Calculated properties

HSE run on IrTi₂ in I4/mmm finished: bulk modulus = 206 GPa
r²SCAN run on Rh₂YB₂C in I4/mmm finished: bulk modulus = 214 GPa
r2SCAN+rVV10 run on Cr₂MnTe₄ in Fd3̄m finished: bulk modulus = 58 GPa
r²SCAN run on Ca₂GeSe₄ in Pnma finished: bulk modulus = 37 GPa
r²SCAN run on WNbTa₃ in C2/m finished: bulk modulus = 216 GPa
MACE-MPA-0 (machine-learned potential) run on Co2Ni2GeSi in P4mm finished: bulk modulus = 175 GPa
r²SCAN run on ErSF in P4/nmm finished: bulk modulus = 122 GPa
r2SCAN+rVV10 run on Cu₂SiSe₃ in Imm2 finished: bulk modulus = 76 GPa
DFT-LDA run on half-Heusler BiPdEr finished: bulk modulus = 101 GPa
GGA-PBEsol run on Cu₂SrSiAs in I4mm finished: bulk modulus = 88 GPa
r²SCAN run on Pt₈DyP₂ in C2/m finished: bulk modulus = 197 GPa
r2SCAN+U run on Mo₂Cu₃O₉ in P1̄ finished: bulk modulus = 40 GPa